DFT results

r²SCAN gives rhombohedral magnesium hexafluorotitanate (MgTiF₆) (space group R-3) a cell volume V (hexagonal axes) of 316.3 Å³ and a number of formula units Z of 3.

r²SCAN+SOC predicts that tetragonal SbYZr (space group P4/nmm) has a cell volume V (Z = 2) of 153.1 Å³.